Simulation summary

* Ca0.625Cr0.375O in Fm-3m, random alloy: r2SCAN (remark: The cell didn't keep the structure that is given, since it was strained by 5%, so its values are those of a distorted form) mass per unit volume 3.98 g cm⁻³, relative excess volume V^E/V$_{Vegard}$ 2.7 %